{"formula": "tetragonal Gd2BiO2(103)", "sg": "I4/mmm", "case": "O termination above Gd2Bi", "xc": "r²SCAN", "local magnetic moment of the topmost Gd atoms [Bohr magnetons]": 6.83}
{"formula": "monoclinic AgMgNiF6(001)", "sg": "C2/c", "case": "a half-occupied layer of Ag termination above 3 F", "xc": "r2SCAN+U", "local magnetic moment of the topmost Ag atoms [Bohr magnetons]": 0.03}
{"formula": "LaFe2Ge2", "sg": "I4/mmm", "case": "(103) surface, ending in Fe over Ge", "xc": "r²SCAN", "local magnetic moment of the topmost Fe atoms [Bohr magnetons]": 2.78}
{"formula": "NiNb2O6", "sg": "P42/mnm", "case": "(110) surface, ending in 2 O over O", "xc": "r2SCAN+U", "local magnetic moment of the topmost Ni atoms [Bohr magnetons]": 1.67}
{"formula": "2H-cuprous chromite(11-20)", "case": "CuCrO2 termination above CuCrO2", "xc": "r2SCAN+U", "local magnetic moment of the topmost Cr atoms [Bohr magnetons]": 2.34}
{"formula": "Sr2CuWO6", "sg": "I4/m", "case": "(112) surface, ending in half a plane of O over O", "xc": "r²SCAN", "local magnetic moment of the topmost Cu atoms [Bohr magnetons]": 0.61}
{"formula": "monoclinic Ag2MnCr2Se6(13-1)", "sg": "C2/m", "case": "AgSe3 termination above MnCr2", "xc": "r²SCAN", "local magnetic moment of the topmost Cr atoms [Bohr magnetons]": 2.88, "local magnetic moment of the topmost Mn atoms [Bohr magnetons]": 3.72}
{"formula": "cubic SRO(210)", "case": "a half-occupied layer of SrO termination above RuO2", "xc": "r²SCAN", "local magnetic moment of the topmost Ru atoms [Bohr magnetons]": 0.89}
{"formula": "Fe2B2O5", "sg": "P-1", "case": "(10-1) surface, ending in O over Fe, B and O", "xc": "r2SCAN+U", "local magnetic moment of the topmost Fe atoms [Bohr magnetons]": 3.30}
{"formula": "cubic NiTe2 (nickel ditelluride)", "sg": "Pa-3", "case": "(100) face, Te termination above Ni", "xc": "r²SCAN", "local magnetic moment of the topmost Ni atoms [Bohr magnetons]": 0.66}
{"formula": "triclinic MnSeO4·5H2O(011)", "sg": "P-1", "case": "O (out of OH) termination above a half-occupied layer of H, H (out of OH) and H", "xc": "r2SCAN+U+rVV10", "local magnetic moment of the topmost Mn atoms [Bohr magnetons]": 4.25}
{"formula": "tetragonal U4Al7Si5(112)", "sg": "I4/mmm", "case": "U4Al7Si5 termination above U4Al7Si5", "xc": "r²SCAN", "local magnetic moment of the topmost U atoms [Bohr magnetons]": 2.31}